First-principles data

r2SCAN+U gives NiVO4 (space group Imma) a hole effective mass along the b axis of 1.1 mₑ, an a-axis hole mass mh,a of 1.6 mₑ and a c-axis hole effective mass of 7.8 mₑ. r2SCAN predicts that orthorhombic Sr2RhO3 (space group Immm) has an a-axis hole mass mh,a of 0.30 mₑ and a hole effective mass along the b axis of 2.9 mₑ. r2SCAN gives monoclinic YPO4 (space group P2_1/c) a hole effective mass along the b axis of 2.6 mₑ, a hole eff. mass (7° from c) of 7.2 mₑ and a m* of holes at 7° from the normal to (100) of 17 mₑ. r2SCAN+rVV10 gives orthorhombic Ba2H2O (space group Ibam) a c-axis hole effective mass of 1.4 mₑ, an a-axis hole mass mh,a of 11 mₑ and a hole effective mass along the b axis of 15 mₑ. r2SCAN+rVV10 predicts that orthorhombic BiSBr (space group Pnma) has a hole effective mass along the b axis of 2.4 mₑ, a c-axis hole effective mass of 2.8 mₑ and an a-axis hole mass mh,a of 4.2 mₑ. r2SCAN predicts that rhombohedral NaErSe2 (space group R-3m) has a hole effective mass in the ab plane of 0.52 mₑ and a c-axis hole effective mass of 3.5 mₑ. r2SCAN predicts that monoclinic LaY5N6 (space group C2/m) has a m*h (∥ [10−1]) of 0.46 mₑ, a m*h (∥ [101]) of 0.65 mₑ and a hole effective mass along the b axis of 0.68 mₑ. r2SCAN+rVV10 gives trigonal Y2PoS2 (space group P-3m1) a hole effective mass in the ab plane of 0.64 mₑ and a c-axis hole effective mass of 1.6 mₑ. r2SCAN+rVV10 gives rhombohedral CeAgTeSe (space group R-3m) a hole effective mass in the ab plane of 13 mₑ and a c-axis hole effective mass of 18 mₑ. r2SCAN gives monoclinic CaPdF4 (space group P2_1/c) a m* of holes at 11° from the normal to (100) of 4.2 mₑ, a hole eff. mass (11° from c) of 7.8 mₑ and a hole effective mass along the b axis of 8.3 mₑ. r2SCAN gives orthorhombic perovskite NaMgH3 an a-axis hole mass mh,a of 1.1 mₑ, a c-axis hole effective mass of 1.2 mₑ and a hole effective mass along the b axis of 1.9 mₑ. r2SCAN+U gives monoclinic Mo(S2O5)(SO4) (space group Cc) an a-axis hole mass mh,a of 5.7 mₑ, a hole effective mass along the b axis of 12 mₑ and an effective mass of holes along c* of 36 mₑ. r2SCAN predicts that triclinic Tl2Se2O5 (space group P1) has a hole effective mass mh* at 2° from [100] of 1.8 mₑ, an effective mass of holes in a direction inclined at 16° to [01−1] of 3.8 mₑ and an effective mass of holes in a direction inclined at 18° to [011] of 8.9 mₑ. r2SCAN+rVV10 predicts that rhombohedral Rb4SmTm3Se8 (space group R-3m) has a hole effective mass in the ab plane of 0.50 mₑ and a c-axis hole effective mass of 3.5 mₑ. r2SCAN+U+rVV10 predicts that Rb2FeCl4 (space group I4/mmm) has a hole effective mass in the ab plane of 3.6 mₑ. r2SCAN+rVV10 predicts that monoclinic CsRbAgBi (space group P2_1/m) has a m* of holes at 6° from the normal to (100) of 2.3 mₑ, a hole effective mass along the b axis of 3.0 mₑ and a hole eff. mass (6° from c) of 4.1 mₑ. r2SCAN+rVV10 predicts that monoclinic Rb3TlU2Te6 (space group C2/m) has a hole eff. mass (6° from c) of 1.6 mₑ, a hole effective mass along the b axis of 1.9 mₑ and a m* of holes at 6° from the normal to (100) of 13 mₑ. r2SCAN predicts that rhombohedral NaTl2Sc3F12 (space group R-3m) has a hole effective mass in the ab plane of 18 mₑ and a c-axis hole effective mass of 5.2 mₑ. r2SCAN+rVV10 gives tetragonal ZnBeTe2 (space group I-42d) a hole effective mass in the ab plane of 0.46 mₑ and a c-axis hole effective mass of 0.46 mₑ. r2SCAN+rVV10 gives rhombohedral RbAg2SbCl6 (space group R3) a hole effective mass in the ab plane of 2.0 mₑ and a c-axis hole effective mass of 1.5 mₑ. r2SCAN+rVV10 predicts that triclinic C13H11Br2NO3S2 (space group P-1) has an effective hole mass along a direction 8 degrees from the crystallographic b axis of 2.8 mₑ, an effective mass of holes in a direction inclined at 15° to [10−1] of 5.1 mₑ and an effective mass of holes in a direction inclined at 22° to [101] of 9.6 mₑ. r2SCAN+rVV10 gives stannite-type Cu2CdGeTe4 a hole effective mass in the ab plane of 0.49 mₑ and a c-axis hole effective mass of 0.46 mₑ. r2SCAN+rVV10 gives LiScCl4 (space group P2/m) a m* of holes at 4° from the normal to (001) of 1.1 mₑ, a hole effective mass along the b axis of 3.0 mₑ and a hole effective mass mh* at 4° from [100] of 6.1 mₑ. r2SCAN predicts that triclinic Y3(BO3)S3 (space group P-1) has an effective mass of holes in a direction inclined at 11° to [101] of 0.61 mₑ, a hole effective mass mh* at 30° from [100] of 1.2 mₑ and an effective hole mass along a direction 2 degrees from the crystallographic b axis of 3.9 mₑ. r2SCAN+rVV10 gives C17H14N2O4 (space group P-1) a m*h (∥ [1−10]) of 2.0 mₑ and a m* of holes at 11° from the normal to (001) of 31 mₑ. r2SCAN+rVV10 predicts that triclinic C13H12AlCl3N2 (space group P-1) has a hole effective mass mh* at 5° from [100] of 10 mₑ and a hole mass 7° off the (010) normal of 25 mₑ. r2SCAN+rVV10 gives Rb3Sc3NpS8 (space group R-3m) a hole effective mass in the ab plane of 7.4 mₑ and a c-axis hole effective mass of 12 mₑ. r2SCAN gives orthorhombic Ca(OH)F (space group Pmn2_1) an a-axis hole mass mh,a of 2.2 mₑ, a c-axis hole effective mass of 14 mₑ and a hole effective mass along the b axis of 50 mₑ. r2SCAN+rVV10 gives CaPS4 (space group P-1) an effective mass of holes in a direction inclined at 19° to [111] of 1.8 mₑ, a hole mass 28° off the (010) normal of 5.0 mₑ and an effective mass of holes in a direction inclined at 13° to [1−1−1] of 12 mₑ. r2SCAN gives PdAlCr4S8 (space group I-4m2) a hole effective mass in the ab plane of 1.9 mₑ and a c-axis hole effective mass of 3.6 mₑ. r2SCAN predicts that orthorhombic Y4Ga2O9 (space group Pbcn) has an a-axis hole mass mh,a of 1.1 mₑ, a hole effective mass along the b axis of 7.6 mₑ and a c-axis hole effective mass of 48 mₑ. r2SCAN predicts that orthorhombic TlSr2YCu2O7 (space group Pmm2) has a c-axis hole effective mass of 0.38 mₑ and an a-axis hole mass mh,a of 0.39 mₑ.